Compound	Space group	System	Functional	Remark	Result
CaRhAs	P213	-	r²SCAN+rVV10	-	magnetic moment per atom 0.0 Bohr magnetons per atom
amorphous Zr55Ti38Hf7	-	-	r2SCAN meta-GGA	a learned potential made the glass	dens. 6.400 g/cc; average number of nearest neighbors per atom 12.044; bond length averaged over all bonds 3.082 angstrom; ΔE_form 0.138 eV/atom
orthorhombic Sc₅Pd₄Si₆	Immm, No. 71	substitutional Ag impurity at the Pd site, 25% Ag substitution	rev-vdW-DF2	doubtful: the average over energy may be far from the value at the Fermi level itself, and can even change the other way	N(E) within ~0.4 eV of E_F 0.364 states/eV per atom
monoclinic Mn₂Pd₃O₈	C2/m, No. 12	-	r²SCAN with spin–orbit coupling	-	MAE per unit volume 0.24 MJ/m³; MCA energy 0.12 meV per magnetic atom
rhombohedral Mg₂Co₃Sn	R-3m, No. 166	-	r2SCAN meta-GGA	-	volume scaling exponent of the magnetic moment 0.57; bulk modulus 104 GPa
Ca2MgSe3	Immm	-	HSE06 hybrid DFT	-	computed band gap 3.2 eV
monoclinic NiPtAu₂	P2/m, No. 10	-	r2SCAN meta-GGA	-	V/N 15 Å^3/atom
monoclinic Cu₂HgGeTe₂S₂	C2, No. 5	-	the study of doping limits (r²SCAN, against HSE06's band edges)	-	n-type Fermi-level pinning position below the conduction band edge 0.263 eV; p-type Fermi level limit above E_v -0.09 eV
α-SnS	Pnma, No. 62	substitutional F impurity at the S site, at the chemical potential limit most favorable to the defect	r²SCAN+rVV10 with HSE06 band edges	further charges may be stable	defect formation energy of the +1 charge state for E_F at the valence band edge 0.27 eV; defect formation energy of the 0 charge state for E_F at the valence band edge 1.35 eV; defect formation energy of the -1 charge state for E_F at the valence band edge 2.26 eV
LaYOs4	F-43m	-	DFT (PBEsol)	-	V/N 18 Å^3/atom
tetragonal Y₄ZrRh₅	P4/mmm, No. 123	-	r2SCAN meta-GGA	-	magnetic moment per atom 0.0 Bohr magnetons per atom
SrPtSbO6	P312	-	r2SCAN meta-GGA	-	rms vibrational amplitude of oxygen in the c direction at 298 K 0.099 angstrom; √⟨u_⊥c²⟩ of O at 298 K 0.092 angstrom
cubic Y₂Rh₆SiB	Fm-3m, No. 225	-	r2SCAN meta-GGA	-	real part of the relative permittivity at 633 nm 4.1; absorptive part ε_2 of the complex permittivity for 633 nm light 28
t-LaNbO₄	-	H interstitial defect	r²SCAN with HSE06 band edges	further charges may be stable	charge-state transition level (-1/+1) referenced to the VBM 3.95 eV; charge-state transition level (-1/+1) under the CBM 1.82 eV
monoclinic Ca₃Pt₄Si₂	C2/m, No. 12	neutral Pt-site vacancy (9-fold site), 27-atom supercell, elemental reference states	r2SCAN meta-GGA	-	formation energy 1.9 eV
tetragonal CrPt₂Cu	P4/mmm, No. 123	-	r2SCAN meta-GGA	-	zz component of the Cu electric-field-gradient tensor in its principal axis system -1.17 ×10²¹ V/m²; quadrupole asymmetry parameter for copper 0.00; Cu quadrupolar coupling magnitude 6.24 MHz; frequency of the uppermost Cu NQR line 3.12 MHz
weberite-type Gd₃NbO₇	C222₁, No. 20	-	r2SCAN meta-GGA	-	Gd-projected mean phonon frequency 132 cm-1; Nb-projected mean phonon frequency 246 cm-1; O-projected mean phonon frequency 402 cm-1
orthorhombic BaMnO(BO₃)	Pnma, No. 62	-	r²SCAN+U	-	elastic stiffness constant C11 138 GPa; elastic stiffness constant C12 73.5 GPa; elastic stiffness constant C13 48.6 GPa; elastic stiffness constant C22 184 GPa; elastic stiffness constant C23 62.5 GPa; elastic stiffness constant C33 156 GPa
monoclinic InAl₂NAs₂	Cm, No. 8	at 12 gigapascals	r2SCAN meta-GGA	-	N(E) within ~0.2 eV of E_F 0.053 states/eV per atom
tetragonal CaFe₂P₂	I4/mmm, No. 139	-	r2SCAN meta-GGA	-	volume scaling exponent of the magnetic moment 1.45; bulk modulus 50.7 GPa
orthorhombic Sc₈FeBi₂	Immm, No. 71	-	r2SCAN meta-GGA	-	N(E_F) 0.74 per eV per atom
tetragonal Y₂Pd₄AlGe₃	P-4m2, No. 115	-	r2SCAN meta-GGA	-	V/N 18 Å^3/atom
BN(0001) (P6₃/mmc)/NbRuSb(110) (F-43m)	-	-	r²SCAN+rVV10 with HSE06 band edges	-	valence band offset (BN relative to NbRuSb) -2.56 eV; conduction band offset (BN relative to NbRuSb) 1.97 eV
Rh(001)/BaO-ended cubic perovskite-structured BaTiO₃(001) interface	-	-	r²SCAN+rVV10	the interface didn't stay intact; this method failed a lab check: a work of adhesion's change between two substrates	work of separation (WoS) 1.01 J/m^2; work of adhesion (capped at twice the metal surface energy) 1.01 J/m^2; angle of contact 132 deg